HSE06 hybrid DFT run on RbTlPtO2 in No. 44 finished: cell volume V (10 atoms) = 186.7 Å³
PET-OMat-S (machine-learned potential) run on Ag4Cu3 in No. 139 finished: volume of the conventional unit cell = 213.3 Å³, number of formula units Z = 2
r2SCAN meta-GGA run on Zr3Rh3In in Cmcm finished: volume of the conventional unit cell (Z = 4) = 526.4 Å³
r²SCAN+U run on ferric fluoride in No. 127 finished: volume of the unit cell = 110.9 Å³, number of formula units Z = 2
r2SCAN meta-GGA run on Cd5Se3Te2 in No. 166 finished: unit cell volume (hexagonal axes) = 753.3 Å³, number of formula units Z = 3
PET-OMAD-S (machine-learned potential) run on Si5Ge7 in Cm finished: cell volume (24 atoms) = 515.9 Å³
DFT (PBE) run on La4Co2InGe4 in No. 12 finished: conventional cell volume = 503.6 Å³, number of formula units Z = 2
r2SCAN meta-GGA run on ScGaO2 in No. 14 finished: unit-cell volume (80 atoms) = 1042 Å³